With r²SCAN, we obtain for LaMg5Pd2 in #71 a DOS at the Fermi level of 0.57 per eV per atom.

With r²SCAN, we obtain for CaNbGe3 in #194 a DOS at the Fermi level of 0.25 per eV per atom.

With r²SCAN, we obtain for VNi2Al5 in I4/mmm a DOS at the Fermi level of 0.36 per eV per atom.

Calculations on Fe5Ni6Rh in #65 with r²SCAN yield a DOS at the Fermi level of 0.57 per eV per atom.